Crystal  Symmetry  Theory  Conventional cell volume (4 atoms) [Å³]
InGaAsBi  P3m1  HSE06  120.7